1. Mn2VO3(PO4) in Cm: r2SCAN+U elastic constant (C44) 66.4 GPa, elastic constant (C55) 50.1 GPa, elastic constant (C66) 35.8 GPa, elastic constant (C15) 13.1 GPa, elastic constant (C25) 17.4 GPa, elastic constant (C35) 6.4 GPa
2. ZrNi5 in Cmmm, -0.8% uniaxial strain along [010]: HISS volume 11.8 Å³ per atom
3. Mo15Se19 in R-3c: r2SCAN meta-GGA mean interband ε2 from 800 to 2500 nm 11
4. ordered Mg0.25Zn0.75S in P-43m, Zn-on-S antisite defect: r2SCAN with HSE06 band edges (remark: further charges may be stable) unpaired electrons (charge +4) 0.00, unpaired electrons (charge +2) 0.00, unpaired electrons (charge +1) 1, unpaired electrons (charge 0) 0.00, unpaired electrons (charge -1) 1
5. W3MoTe6Se2 in P-6m2: r2SCAN+rVV10 shifted to the HSE06 gap calculated onset above band gap 0.77 eV, onset of direct absorption at 10 per μm 1.69 eV, direct absorption at 589 nm 28 per μm, efficiency of an ideal solar cell 0.5 μm thick by direct absorption 10.6 %
6. Sc2Cr2O7 in C2/m: the RPA on the spins' coupling (on r2SCAN+U's orbitals) lead of parallel spins by the RPA -68 meV per magnetic atom, coupling across one anion by the RPA -68.3 meV
7. TaNbMnFe in F-43m: r2SCAN meta-GGA interband ε2 (0.5 eV) 67, interband ε2 (0.75 eV) 46, interband ε2 (1 eV) 36, interband ε2 (1.25 eV) 30, interband ε2 (1.5 eV) 32, interband ε2 (2 eV) 34
8. OsI2F2 in Cmmm: r2SCAN+rVV10 energy above hull 0.0 meV/atom, cohesive energy 3.61 eV/atom, density 6.86 g/cm³, formation energy with spin-orbit coupling -0.949 eV/atom
9. Ba3Ir2O9 in R-3c: r2SCAN meta-GGA field gradient Vzz (Ba) 2.41 ×10²¹ V/m², field gradient's asymmetry (Ba) 0.49, quadrupole coupling size (Ba) 13.7 MHz, highest NQR line (Ba) 7.13 MHz
10. ScNiBC in P4/nmm: r2SCAN meta-GGA permittivity at 633 nm (ε1) 4.3, permittivity at 633 nm (ε2) 19
11. K3LuSi2O7 in P63/mmc: r2SCAN+SOC valence spin splitting 0.00 meV, valence spin splitting coefficient α 0.00 eV Å, conduction spin splitting 0.00 meV, conduction spin splitting coefficient α 0.00 eV Å
12. InGaNAs in Pmm2, neutral Ga vacancy, supercell size: 32 atoms: optPBE-vdW density of states within about 0.4 eV of the Fermi level 0.208 states/eV per atom